InPRb (space group C2/m)
functional: ensemble Monte Carlo (on r2SCAN's valleys corrected by HSE06)
remark: with couplings borrowed from higher states, with the atoms held under strain, still rising where the simulation ends
electron vd,max: 1.13 10⁷ cm/s

AgMg2AlTe4 (space group I-4), bands: hse06, direction: fastest, kelvin: 300, field: 20, length: 50
functional: ensemble Monte Carlo (on r2SCAN's valleys corrected by HSE06)
electron vd,max: 1.35 10⁷ cm/s
E-field to attain 90% of max. electron velocity: 25 kV/cm
electric field at peak electron drift velocity: 36 kV/cm
drop in electron drift velocity from its peak to its value at twice the peak field: 23 %
electron drift velocity at 20 kV/cm: 1.065 10⁷ cm/s
ensemble-averaged electron energy at a field strength of 20 kV/cm: 0.069 eV

ordered Ga0.25Al0.75P (space group P-43m), bands: r2scan, direction: fastest, kelvin: 300, field: 100, length: 50
functional: Monte Carlo on r2SCAN's valleys
electron vd,max: 1.17 10⁷ cm/s
E-field to attain 90% of max. electron velocity: 120 kV/cm
drop in electron drift velocity from its peak to its value at twice the peak field: 17 %
electron drift velocity at 100 kV/cm: 0.98 10⁷ cm/s
ensemble-averaged electron energy at a field strength of 100 kV/cm: 0.090 eV
average electron transit velocity for the first 50 nm traveled in a 100 kV/cm field: 0.93 10⁷ cm/s

AgGaHg2S4 (space group I-42m), bands: hse06, direction: fastest, kelvin: 300, field: 100, length: 50
functional: ensemble Monte Carlo (on r2SCAN's valleys corrected by HSE06)
electron vd,max: 1.88 10⁷ cm/s
E-field to attain 90% of max. electron velocity: 29 kV/cm
electric field at peak electron drift velocity: 38 kV/cm
drop in electron drift velocity from its peak to its value at twice the peak field: 29 %
electron drift velocity at 100 kV/cm: 1.14 10⁷ cm/s
ensemble-averaged electron energy at a field strength of 100 kV/cm: 1.135 eV